Calculated properties

| formula | space group | method | result |
|---|---|---|---|
| CaGe₂Ni₂ | I4/mmm | DFT (r2SCAN) | volume of the unit cell 163.5 Å³; number of atoms in the cell 10 |
| LiRh₂Ti | P4/mmm | hybrid DFT (HSE06) | unit-cell volume 53.02 Å³; number of formula units Z 1 |
| OPb₅S₄ | I4/mmm | DFT-LDA | unit cell volume 459.1 Å³; number of atoms in the cell 20 |
| O3-LiNiO₂ | - | DFT (PBEsol) | unit cell volume (hexagonal axes) 98.94 Å³; number of atoms in the cell 12 |
| RbK2TaO8 | I-4 | MACE-MPA-0 (machine-learned potential) | conventional cell volume (Z = 2) 407.3 Å³ |
| cubic perovskite F₃KMg | - | MACE-MPA-0 (machine-learned potential) | unit cell volume 66.50 Å³; number of formula units Z 1; volume per atom 13.30 Å³ |
| B₄InN₃P₂ | R3m | DFT (r2SCAN) | unit-cell volume (hexagonal axes) 303.0 Å³; number of formula units Z 3 |
| PtPd2NiGe4 | Pm | PET-OMat-S (machine-learned potential) | unit cell volume (8 atoms) 128.1 Å³ |
| AgBaO₂ | P4/mmm | WC | volume of the conventional unit cell 66.06 Å³; number of formula units Z 1; volume per atom 16.52 Å³ |
| WRuCu2 | P4/mmm | hybrid DFT (HSE06) | unit cell volume 53.01 Å³; number of atoms in the cell 4; volume per atom 13.25 Å³ |
| PdPt2Bi2 | R-3m | r²SCAN+SOC | unit-cell volume (hexagonal axes, 15 atoms) 320.4 Å³ |
| β-cristobalite-type GeO₂ | I4̄2d | B3PW91 | unit cell volume 201.9 Å³; number of formula units Z 4; volume per atom 16.82 Å³ |